DFT results

Rb2TiTeO6 (R3) (at 600 K) was studied in DFT-r2SCAN, where its cubic forces at classical thermal displacements percent of harmonic equals 20, its four phonon percent of heat carrying phonons scattering equals 14 and its tunnelling percent of conductivity equals 22.